Calculated properties

Q: What does HSE06 give for an arsenic substitutional on selenium in ordered PdSe0.5S1.5 (P2_1) (1/4 substitution)?
A: The D(E) averaged from about 0.4 eV below to about 0.4 eV above EF is 0.124 states/eV per atom.

Task: estimate the r2SCAN result for YPt5Pd2 (Pbam).
Answer: D(E) averaged from about 0.4 eV below to about 0.4 eV above EF 0.992 states/eV per atom

Task: estimate the r2SCAN result for epsilon1-copper germanide.
Answer: D(E) averaged from about 0.4 eV below to about 0.4 eV above EF 0.260 states/eV per atom

Q: What does r2SCAN give for Mg4LaZn (Pmma)?
A: The D(E) averaged from about 0.4 eV below to about 0.4 eV above EF is 0.493 states/eV per atom.